DFT results

Eu4Se3F4 in Amm2
functional: r2SCAN meta-GGA
unit cell volume: 455.8 Å³
number of formula units Z: 2
volume per atom: 20.72 Å³

In-Sn compound InSn in C2/m
functional: DFT (PBE)
unit cell volume: 113.4 Å³
number of formula units Z: 2